DFT results

Task: estimate the r2SCAN+rVV10 with HSE06 band edges result for Bi vacancy in Bi4Se3S3 [Pmc21] (site 2a at 0 0.09 0, in the growth that favours it most).
Answer: formation energy with Fermi level at valence band top (charge +3) -0.45 eV, formation energy with Fermi level at valence band top (charge +2) 0.10 eV, formation energy with Fermi level at valence band top (charge +1) 0.43 eV, formation energy with Fermi level at valence band top (charge 0) 1.82 eV, formation energy with Fermi level at valence band top (charge -1) 2.23 eV and formation energy with Fermi level at valence band top (charge -3) 3.60 eV

Q: What does HSE06 give for the F_O–N_O center in ZrSiO4 [#141]?
A: The binding energy (positive if they attract) (F_O(+1) + N_O(+1) → F_O–N_O(+2)) is -0.11 eV, the binding energy (positive if they attract) (F_O(+1) + N_O(0) → F_O–N_O(+1)) is 0.22 eV and the binding energy (positive if they attract) (F_O(+1) + N_O(-1) → F_O–N_O(0)) is 0.61 eV.

Task: estimate the r2SCAN result for LaNi2BiAs [#129].
Answer: wavelength (dip in reflectance) 410 nm and reflectance (dip in reflectance) 37 %

Task: estimate the r2SCAN result for AgZn6Ga5 [#47].
Answer: mean Bader basin volume (Ag) 17.8 Å³, mean Bader basin volume (Zn) 15.6 Å³ and mean Bader basin volume (Ga) 17.7 Å³

Q: What does r2SCAN+rVV10 give for the (010) surface of Sr4Te3Se [P2/c] (ending in Sr2Te2 over Sr2TeSe, from the bulk band edges)?
A: The surface ionization energy is 4.86 eV.

Q: What does r2SCAN+rVV10 give for Ca5SnSe6 [C2/m]?
A: The electron density of states mass is 0.94 m_e, the effective density of conduction states at 300 K is 2.3e+19 per cm³, the distance to the next conduction band is 0.55 eV, the hole mass is 2.1 m_e, the hole density of states mass is 3.8 m_e and the effective density of valence states at 300 K is 1.8e+20 per cm³.

Task: estimate the r2SCAN result for the (10-11) surface of FeCo3Ga2 [P-3m1] (ending in half a plane of Ga over 3 Co).
Answer: outer atoms move out from slab middle (Ga) -0.10 Å

Q: What does r2SCAN with HSE06 band edges give for O_N in Mg3MoN4 [#31] (site 4b at 0.23 0.68 0.6) (remark: further charges may be stable)?
A: The emission width at 300 K (hole capture at charge 0) is 0.63 eV.

Task: estimate the r2SCAN with HSE06 band edges result for Al_Hf in HfZr3O8 [#121].
Answer: transition level above valence band (+3/+2) 0.85 eV, transition level below conduction band (+3/+2) 4.97 eV, transition level above valence band (+2/+1) 1.01 eV, transition level below conduction band (+2/+1) 4.82 eV, transition level above valence band (+1/-1) 1.37 eV and transition level below conduction band (+1/-1) 4.45 eV

Task: estimate the r2SCAN result for Ru3IrO8 [#71] (at 600 K).
Answer: lattice thermal conductivity 29 W/(m K), isotopically pure lattice thermal conductivity 29 W/(m K), lattice thermal conductivity in 100 nm grains 16 W/(m K), lattice thermal diffusivity 8.0 mm²/s, isochoric heat capacity 3.58 MJ/(m³ K) and heat capacity weighted anharmonic linewidth percent of frequency 0.89

Task: estimate the r2SCAN+rVV10 result for a (10-1)-oriented surface of SbTeSe3 [#11] (top layer 2 Se, then Sb).
Answer: work function 4.63 eV

Q: What does r2SCAN+rVV10 give for the tetragonal WSi2(001)/tetragonal ZnSnSb2(100) interface?
A: The shortest distance across is 2.49 Å and the interface dipole is 0.162 eV.